Within SevenNet-0+D3(BJ) (machine-learned potential), orthorhombic KRbNiO2 in Cmcm is found to have a unit cell volume (20 atoms) of 422.2 Å³.
rutile HfO2 was studied in r2SCAN, where its unit cell volume equals 75.36 Å³ and its number of atoms in the cell equals 6.
Within PET-OMAD-S (machine-learned potential), orthorhombic RhCu2Al4 in Cmmm is found to have a unit cell volume (14 atoms) of 198.1 Å³.
Cd2Zn3Se4Te in Imm2 was studied in PBE, where its unit cell volume equals 542.6 Å³ and its number of formula units Z equals 2.
monoclinic Y2In2Se5S in Cm was studied in PET-OMat-S+D3(BJ) (machine-learned potential), where its unit cell volume equals 555.5 Å³, its number of formula units Z equals 2 and its volume per atom equals 27.78 Å³.
Within r2SCAN, orthorhombic Ba3AlP3 in Cmce is found to have a unit cell volume (56 atoms) of 1718 Å³.
Within PET-MAD-S 1.6 (machine-learned potential), orthorhombic Cd3AsP in Cmme is found to have a unit cell volume of 495.0 Å³, a number of formula units Z of 4 and a volume per atom of 24.75 Å³.
Within r2SCAN, 15R-ZnS in R3m is found to have a unit cell volume (hexagonal axes) of 587.2 Å³, a number of atoms in the cell of 30 and a volume per atom of 19.57 Å³.
pyrochlore Lu2V2O7 in Fd-3m was studied in r2SCAN+U, where its unit cell volume (88 atoms) equals 971.5 Å³ and its volume per atom equals 11.04 Å³.
triclinic C10H12CoN2O8P2 in P-1 was studied in r2SCAN+rVV10, where its unit cell volume equals 697.2 Å³, its number of atoms in the cell equals 70 and its volume per atom equals 9.960 Å³.
Within HSE06+D3, hexagonal SiN in P6_3/mmc is found to have a unit cell volume (8 atoms) of 89.28 Å³ and a volume per atom of 11.16 Å³.
Within r2SCAN, monoclinic Na3ReO4(OH)2 in P2_1/m is found to have a unit cell volume (24 atoms) of 275.8 Å³.
Within HSE06, orthorhombic Li2BaP2 in Fmmm is found to have a unit cell volume of 394.1 Å³, a number of formula units Z of 4 and a volume per atom of 19.70 Å³.
Within PBEsol, cubic UNiCu4 in F-43m is found to have a unit cell volume (24 atoms) of 319.7 Å³.
InGa2AlO6 in C2/c was studied in PBEsol, where its unit cell volume equals 441.9 Å³ and its number of atoms in the cell equals 40.
tetragonal ZrNi2In5 in I4/mmm was studied in PBEsol, where its unit cell volume equals 292.6 Å³ and its number of atoms in the cell equals 16.
Within r2SCAN+U, NaCo2O4 in Pmm2 is found to have a unit cell volume of 150.4 Å³ and a number of atoms in the cell of 14.
monoclinic Na2PuGeTe4 in P2/m was studied in r2SCAN+rVV10, where its unit cell volume equals 243.9 Å³ and its number of atoms in the cell equals 8.
Within MACE-MPA-0 (machine-learned potential), monoclinic Y3Ni4Zn2 in C2/m is found to have a unit cell volume (18 atoms) of 315.8 Å³.
monoclinic Ba2La2Th2O9 in C2/m was studied in r2SCAN, where its unit cell volume equals 592.2 Å³, its number of formula units Z equals 2 and its volume per atom equals 19.74 Å³.
Within r2SCAN+rVV10, NH4CrCl3 in P21/c is found to have a unit cell volume of 495.4 Å³ and a number of atoms in the cell of 36.
Within PET-OMat-S (machine-learned potential), rhombohedral SrLaTeSe in R3m is found to have a unit cell volume (hexagonal axes, 12 atoms) of 389.8 Å³.
Within r2SCAN+rVV10, tetragonal ZnTe in P4_2/mnm is found to have a unit cell volume of 236.6 Å³ and a number of atoms in the cell of 8.
Within r2SCAN, tetragonal Sr2CuO2F2 in I4/mmm is found to have a unit cell volume of 197.5 Å³ and a number of formula units Z of 2.
defect stannite ZnIn2Se4 was studied in r2SCAN, where its unit cell volume (14 atoms) equals 385.8 Å³.
monoclinic Cd3O2S in Cc was studied in HSE06, where its unit cell volume (Z = 4) equals 452.3 Å³.
orthorhombic ZrTiGe2S8 in Immm was studied in PBE, where its unit cell volume equals 500.6 Å³ and its number of formula units Z equals 2.
Within LDA, Ni3CuAl2 in P3m1 is found to have a unit cell volume (6 atoms) of 68.61 Å³.
tetragonal ordered Hf0.5Zr0.5Se2 in I4_1/a was studied in SevenNet-0+D3(BJ) (machine-learned potential), where its unit cell volume (24 atoms) equals 552.7 Å³ and its volume per atom equals 23.03 Å³.
tetragonal Ta2Se in P4/nmm was studied in r2SCAN+rVV10, where its unit cell volume equals 113.3 Å³ and its number of atoms in the cell equals 6.
CdSnAs2 in R-3m was studied in PET-MAD-S 1.6 (machine-learned potential), where its unit cell volume (hexagonal axes) equals 272.0 Å³, its number of formula units Z equals 3 and its volume per atom equals 22.66 Å³.
rhombohedral Cd5Se3Te2 in R3m was studied in r2SCAN, where its unit cell volume (hexagonal axes) equals 939.6 Å³, its number of formula units Z equals 3 and its volume per atom equals 31.32 Å³.